DFT (r2SCAN) gives interstitial vanadium diffusion in ZnO (q=+2, unpaired electrons: 3) (remark: In r2SCAN a form with the displaced host atom further from the guest, or the host further rearranged, lies up to 0.2 eV below the lowest compact form; At the lowest form or the saddle a carrier is only weakly bound, and spreads over much of the supercell) a migration barrier (within the (0 0 1) plane) of 1.04 eV and a upper bound on the migration barrier (in all three dimensions) of 1.26 eV.

hybrid DFT (HSE06) gives Mn_i diffusion in ZrO2 [P21/c, monoclinic] (monoclinic, q=+2, unpaired electrons: 3) (remark: If the spin changes on the way, to 5 unpaired electrons, the barrier in r2SCAN could be as low as 2.84 eV; If the spin changes on the way, to 5 unpaired electrons, the barrier in HSE06 could be as low as 2.46 eV) a migration barrier (along [1 0 1]) of 3.19 eV.

hybrid DFT (HSE06) predicts that Be_i diffusion in SiC (3C, q=+2) (remark: this method missed its lab check) has a migration barrier (in all three dimensions) of 2.63 eV.

RPA+ on r2SCAN's orbitals gives Ca_i diffusion in ZnGaInO4 (ordered crystalline, q=+2) (remark: this method missed its lab check) a migration barrier (along [0 1 0]) of 1.45 eV.

DFT (r2SCAN) gives diffusion of the Si_Y-Va_Y complex in YOF [R-3m, rhombohedral] (rhombohedral, q=-2) a migration barrier (within the (0 0 1) plane) of 3.00 eV, a top of the highest hop in which the guest moves of 2.17 eV and a upper bound on the migration barrier (in all three dimensions) of 5.47 eV.

RPA+ on HSE06's orbitals gives Ni_i diffusion in HfSiO4 (zircon-type, q=0) (remark: this method missed its lab check) a migration barrier (along [0 0 1]) of 0.13 eV.

RPA+ on HSE06's orbitals gives Co_i diffusion in HfO2 (polar orthorhombic, q=+3) (remark: At the highest saddle the closed shell isn't the lowest electronic state; If the spin changes on the way, to 4 unpaired electrons, the barrier in r2SCAN could be as low as 2.86 eV; If the spin changes on the way, to 4 unpaired electrons, the barrier in HSE06 could be as low as 2.84 eV; If the spin changes on the way, to 2 unpaired electrons, the barrier in r2SCAN in the smaller cell could be as low as 3.11 eV; this method missed its lab check) a migration barrier (along [0 0 1]) of 3.61 eV.

DFT (r2SCAN) predicts that Pd_i diffusion in Al5Y3O12 [Ia-3d, cubic] (garnet, q=+2) has a migration barrier (in all three dimensions) of 0.92 eV.